First-principles data

orthorhombic Mg2TaN3 [Cmc2_1] / HSE06 / computed band gap 4.17 eV
trigonal ordered Cs0.5K0.5H [P3m1], start: HSE06 / GW (G0W0@HSE06) / computed band gap 5.60 eV
orthorhombic Cs2HfO3 [Cmcm] / r2SCAN+rVV10 / computed band gap 3.63 eV
trigonal EuMg2FeH8 [P-3m1] / HSE06 / computed band gap 1.63 eV